## Sc<sub>6</sub>Ni<sub>5</sub> (Immm)
r²SCAN results
bulk elastic modulus: 99 GPa

## TiTaCu (P4/nmm)
EAM (force field) results
bulk elastic modulus: 107 GPa

## Mg<sub>10</sub>Si<sub>3</sub>O<sub>14</sub>(OH)<sub>4</sub> (Pnn2)
revPBE+D3 results
bulk elastic modulus: 144 GPa
expt.: Mg10Si3O14(OH)4 (superhydrous B, Pnnm): bulk modulus = 153.83 GPa (Hill average of single-crystal elastic constants)

## ordered MgBe<sub>4</sub>Se<sub>4.25</sub>S<sub>0.75</sub> (P-4m2)
r²SCAN+rVV10 results
bulk elastic modulus: 76 GPa

## A15 Mo<sub>3</sub>Ge
r²SCAN results
bulk elastic modulus: 253 GPa

## V<sub>3</sub>Cr<sub>2</sub>Ga (P-3m1)
PBEsol results
bulk elastic modulus: 214 GPa

## La<sub>4</sub>Rh<sub>2</sub>Ir (Fdd2)
r²SCAN results
bulk elastic modulus: 59 GPa

## Ba<sub>2</sub>HfVO<sub>6</sub> (I4/mmm)
r²SCAN+U results
bulk elastic modulus: 170 GPa

## GeO<sub>2</sub> (germanium dioxide) (I4/m)
r²SCAN results
bulk elastic modulus: 148 GPa
expt.: GeO2 (tetragonal, P42/mnm): bulk modulus = 259 GPa

## V<sub>2</sub>FePt<sub>9</sub> (P4/mmm)
r²SCAN results
bulk elastic modulus: 253 GPa

## ScPd<sub>2</sub>Cu (P4/mmm)
PBEsol results
bulk elastic modulus: 158 GPa

## Li<sub>4</sub>SrAs<sub>2</sub> (R-3m)
PBEsol results
bulk elastic modulus: 39 GPa